Calculated properties

r2SCAN run on AlScCaSiO6 (C2), 300 K finished: third-order force as a percentage of the second-order force for classical thermal displacements = 14, % of heat-carrying phonon scattering from 4ph processes = 8, percent of lattice heat conduction due to interband phonon tunneling = 10
r2SCAN+D3(BJ) run on CH4 (I-43m), at 1 GPa finished: theoretical energy band gap = 8.70 eV